r2SCAN+rVV10 gives BiHfS3 in Pnma a conventional cell volume (Z = 4) of 554.2 Å³.